First-principles data

LDA predicts that wurtzite CdTe [P63mc] has a volume of the unit cell (4 atoms) of 134.3 Å³. r2SCAN gives USc2Zr2Pt5 intermetallic [Cmcm] a unit cell volume (40 atoms) of 784.0 Å³. r2SCAN predicts that SrCa2(CO3)3 [P31c] has a unit cell volume (30 atoms) of 389.1 Å³ and a volume per atom of 12.97 Å³. PBEsol predicts that Ti10BC5Si4 [P2/m] has a unit cell volume (Z = 1) of 245.2 Å³. r²SCAN+rVV10 gives alpha-TiPt a cell volume V (Z = 2) of 61.04 Å³. PBE predicts that the tantalum ruthenium carbide TaRu3C [Pm-3m] has a volume of the conventional unit cell (Z = 1) of 66.25 Å³. PBEsol gives the iron gallium carbide Fe3GaC2 [P63/mmc] a conventional cell volume (Z = 2) of 115.3 Å³ and a volume per atom of 9.607 Å³. r²SCAN+rVV10 predicts that In3BiSb2S6 [Cm] has a unit cell volume of 626.3 Å³ and a number of formula units Z of 2. rev-vdW-DF2 predicts that HfTeHBr [R3m] has a unit cell volume (hexagonal axes, Z = 3) of 247.7 Å³. r²SCAN+rVV10 gives Rb2Re3N6H [P63/mcm] a unit cell volume of 305.5 Å³, a number of atoms in the cell of 24 and a volume per atom of 12.73 Å³. PET-MAD-S 1.6+D3(BJ) (machine-learned potential) gives the gallium telluride GaTe [R3m] a cell volume V (hexagonal axes) of 363.0 Å³ and a number of formula units Z of 6. PET-OMAD-S (machine-learned potential) predicts that Sr2HfS4 [Pbam] has a cell volume of 337.0 Å³ and a number of formula units Z of 2. LDA predicts that C [Fmmm] has a volume of the unit cell of 69.36 Å³ and a number of atoms in the cell of 8. PBEsol predicts that Be3MgS2Se2 [R3m] has a unit cell volume (hexagonal axes) of 418.7 Å³ and a number of atoms in the cell of 24. rigid-ion Morse (force field) gives SnGeO4 [P21/c] a unit-cell volume of 127.4 Å³ and a number of formula units Z of 2. SCAN+rVV10 gives Al5As2P3 [R3m] a unit cell volume (hexagonal axes, 30 atoms) of 637.9 Å³. PBEsol predicts that the cesium rubidium indium chloride CsRb2InCl4 [P2/m] has a unit-cell volume of 283.6 Å³, a number of formula units Z of 1 and a volume per atom of 35.44 Å³. HSE06 predicts that La2AgGa intermetallic [Fm-3m] has a unit cell volume (Z = 4) of 447.4 Å³. PBEsol gives Mn2Zn5 intermetallic [C2/c] (remark: not the ground state) a cell volume (28 atoms) of 368.5 Å³ and a volume per atom of 13.16 Å³. PBEsol gives WCo2Cu intermetallic [I4/mmm] a volume of the conventional unit cell of 92.46 Å³ and a number of atoms in the cell of 8. r2SCAN predicts that Al3O3N [R-3m] has a cell volume V (hexagonal axes) of 381.4 Å³ and a number of atoms in the cell of 42. r²SCAN+rVV10 predicts that the cadmium magnesium telluride Cd2MgTe3 [I-4m2] has a volume of the conventional unit cell of 411.2 Å³, a number of formula units Z of 2 and a volume per atom of 34.27 Å³. PET-OMAD-S (machine-learned potential) predicts that the magnesium cadmium sulfide MgCd4S5 [I-4m2] has a unit cell volume of 485.5 Å³ and a number of formula units Z of 2. HSE06 predicts that the tin tungsten oxide Sn3WO6 [C2/c] has a cell volume (40 atoms) of 672.0 Å³. PBEsol predicts that Cs3Rb2AuBiSb [R3m] has a conventional cell volume (hexagonal axes, 24 atoms) of 1022 Å³. r2SCAN predicts that Cu2GeTe2 [P-3m1] has a conventional cell volume of 110.2 Å³, a number of formula units Z of 1 and a volume per atom of 22.04 Å³. r2SCAN predicts that Ba2CdSbO6 [Fm-3m] has a unit cell volume (40 atoms) of 597.2 Å³. LDA predicts that InAlSe2 [C2/m] has a volume of the conventional unit cell of 437.4 Å³ and a number of formula units Z of 4. PBEsol predicts that SrNi2Al3 [P6/mmm] has a volume of the conventional unit cell of 101.2 Å³ and a number of formula units Z of 1. LDA gives Mg2TiSn [P4/mmm] a cell volume (Z = 1) of 75.90 Å³ and a volume per atom of 18.97 Å³. r2SCAN gives Rb2Cu2TiS4 [P42/mcm] a conventional cell volume of 418.9 Å³ and a number of atoms in the cell of 18. r2SCAN predicts that Mg6Au2Pd intermetallic [P-3m1] has a unit-cell volume (Z = 1) of 163.6 Å³ and a volume per atom of 18.18 Å³.